First-principles data

Crystal, Symmetry, Case, Theory, Remark, Result
crystalline Pt on amorphous Al2O3 with 2 O/nm² between them, -, -, DFT-r2SCAN, a learned potential made the glass; this method failed its lab check, effective work function 6.118 eV
CePdP, P63/mmc, -, DFT-r2SCAN, -, volume-specific absorption cross-section σ_abs/V of a small sphere in H₂O (400–700 nm) 13 μm²/μm³; volume-specific absorption cross-section σ_abs/V of a small sphere in H₂O (700–1350 nm) 1.8 μm²/μm³
ordered In1.5Ga0.5F3, #69, p-type carriers, r2SCAN + SOC, "The undoped crystal's own electrons and holes change the coefficient by 10 μV/K or more up to 10¹⁸ per cm³ at 900 K, and the second set's often at heavier doping and lower temperature too. Those values hang on the gap, and on giving electrons and holes the same relaxation time. r2SCAN usually makes a gap too narrow. HSE06 gives these bands a gap of 1.83 eV", largest ratio of power factor to scattering time at 300 K 13 ×10¹⁰ W/(m K² s); largest ratio of power factor to scattering time at 600 K 28 ×10¹⁰ W/(m K² s); largest ratio of power factor to scattering time at 900 K 41 ×10¹⁰ W/(m K² s)
Zr4Co2In4Sn, P2/m, -, DFT-r2SCAN, -, plasma frequency ω_p 2.31 eV; rms band velocity at the Fermi level 3.90 ×10⁵ m/s; product of resistivity and mean free path 37.9 ×10⁻¹⁶ Ω m²; minimum plasma frequency 1.66 eV; maximum Drude plasma frequency 3.20 eV; ρ × λ (best axis) 20.6 ×10⁻¹⁶ Ω m²
Ca4PdAl3, Pmm2, -, DFT-r2SCAN, -, principal component of the electric field gradient at the palladium site -6.82 ×10²¹ V/m²; asymmetry parameter of the electric field gradient at Pd 0.70; abs(C_Q) for Pd 109 MHz; max. NQR freq. (Pd) 30.3 MHz
Ag1 Au2 Sr2, #71, -, DFT-r2SCAN, -, shear modulus 20.2 GPa; elastic modulus 53.5 GPa; Poisson's coefficient ν 0.33; D_calc 8.46 g/cm^3; modulus of hydrostatic compression 50.9 GPa; universal anisotropy index (5G_V/G_R + K_V/K_R − 6) 0.35
BiF4, I4/mmm, -, r2SCAN + SOC, -, SOC-induced valence-band spin splitting 0.00 meV; valence-band spin-splitting coefficient α 0.00 eV Å; spin-orbit-induced spin splitting in the conduction band 0.00 meV; conduction-band spin-splitting constant α 0.00 eV Å
B2 H4 Li2 O8, #14, -, r2SCAN+rVV10, -, computed E_gap 4.41 eV
La2 O6 Sr1 Ti1, #12, -, r2SCAN0, -, computed E_gap 5.77 eV
F6 Li1 V2, #150, -, r2SCAN+U, -, net magnetic moment μ 0.56 μB per atom
MgMnGeO4, Pnma, -, DFT-HSE06, -, high-frequency dielectric constant ε_∞ 3.21; refractive index 1.79; refractive index anisotropy (Δn) 0.036; sub-bandgap reflectance 0.081; clamped-ion polarisability 8.25 Å³ per formula unit
SnV3O8, P1, at 300 K, r2SCAN+U, -, "a-axis phonon thermal conductivity κ_ph 11 W m⁻¹ K⁻¹; κ_L along b 11 W m⁻¹ K⁻¹; κ_L,c 8.5 W m⁻¹ K⁻¹"
chromium antimony triselenide (CrSbSe3), #62, at 600 K, r2SCAN+rVV10, -, "median phonon group velocity (heat-carrying modes, κ_max direction) 1.4 km/s; median lifetime of heat-carrying phonons along the direction of highest thermal conductivity 4.0 ps"
Al1 La2 Zn5, #63, -, DFT-r2SCAN, -, D_calc 6.25 g/cm^3; ΔE vs. competing phases 23 meV per atom; cohesive energy 2.75 eV/atom; density of states at the Fermi energy 0.54 per eV per atom
Hg1 In4 S1 Sb4, #160, -, PBE0, -, computed smallest direct gap 0.744 eV
Mo1 Ta1, -, "(001)-oriented slab, about 11 Å thick ({110} on the underlying cubic axes), with W for the outermost Ta", DFT-HSE06, -, density of states N(E) averaged over approximately E_F ± 0.2 eV 0.426 states/eV per atom
Al4 Ga4 Mn4 Y1, #139, -, DFT-r2SCAN, "metallic, and in good metals electrons carry most of the heat", ratio of bulk modulus to shear modulus 1.17; longitudinal elastic wave velocity (v_l) 5.53 km/s; v_t 3.49 km/s; average elastic wave velocity v_m 3.84 km/s; θ_Debye 458 K; theoretical minimum κ_L 1.1 W m⁻¹ K⁻¹
Ag1 Ge1 Li2, #166, -, DFT-r2SCAN, -, unscreened Drude ħω_p 4.48 eV; lowest principal unscreened plasma frequency 2.37 eV; lowest bulk plasmon energy 13.00 eV; negative of the ratio of the real to the imaginary part of the permittivity at 633 nm 1.1; solar absorptance at zero transmittance 42 %; T_lum (film thickness 10 nm) 57 %
C12H18Cl4N4Zn, P-1, -, r2SCAN + SOC, -, SOC-induced valence-band spin splitting 0.00 meV; valence-band spin-splitting coefficient α 0.00 eV Å; spin-orbit-induced spin splitting in the conduction band 0.00 meV; conduction-band spin-splitting constant α 0.00 eV Å
Ca1 Cu1 S1 Te2 Y1, #63, -, DFT-r2SCAN, -, ratio of bulk modulus to shear modulus 1.73; longitudinal elastic wave velocity (v_l) 4.20 km/s; v_t 2.40 km/s; average elastic wave velocity v_m 2.67 km/s; θ_Debye 271 K; theoretical minimum κ_L 0.58 W m⁻¹ K⁻¹
Bi1 Ga1 O3, #26, -, DFT-r2SCAN, -, index of refraction for a-polarized light 2.390; index of refraction for b-polarized light 2.219; index of refraction for c-polarized light 2.195
RuAl(100) (Pm-3m)/SnTe(100) (Fm-3m) interface, -, -, r2SCAN+rVV10, this method failed a lab check: work of separation, W_sep 3.38 J/m^2
ordered Cd0.75Zn0.25O, #31, "Cd vacancy, site 2a at 0 0.16 0", r2SCAN with HSE06 band edges, further charges may be stable, unpaired-spin count for q = +2 0.00; unpaired-spin count for q = -1 1; unpaired-spin count for q = -2 0.00
Ge2 Mn2 Th1, #139, -, DFT-r2SCAN, -, volume 18.9 A^3/atom